First-principles data

- rhombohedral Sb₆TeO₁₂ (R3̄, rhombohedral): HSE06+BSE binding energy of the first direct exciton 0.816 eV, excitation energy of the lowest-lying bright excitonic state 3.464 eV, 589 nm refractive index with excitonic contributions included 2.263
- cubic AlVO₄ (aluminum vanadate) (F4̄3m, cubic): HSE06+BSE binding energy of the first direct exciton 2.836 eV, excitation energy of the lowest-lying bright excitonic state 2.784 eV
- triclinic Ta₂O₅ (tantalum pentoxide) (P1̄, triclinic): G0W0+BSE binding energy of the first direct exciton 0.828 eV, excitation energy of the lowest-lying bright excitonic state 4.904 eV, 589 nm refractive index with excitonic contributions included 2.098 [measured: Ta2O5 (phase not stated): refractive index = 2.28 (at 400 nm)]
- rhombohedral PbMnF₆ (R3̄m, rhombohedral): G0W0+BSE binding energy of the first direct exciton 3.830 eV, 589 nm refractive index with excitonic contributions included 1.756
- triclinic Mg₃BeP₂N₆ (P1, triclinic): HSE06+BSE binding energy of the first direct exciton 0.513 eV, excitation energy of the lowest-lying bright excitonic state 5.604 eV, 589 nm refractive index with excitonic contributions included 2.129
- monoclinic TeCl₃ (Cm, monoclinic), pressurized to 6 GPa: HSE06+BSE binding energy of the first direct exciton 0.661 eV, excitation energy of the lowest-lying bright excitonic state 3.054 eV, 589 nm refractive index with excitonic contributions included 2.561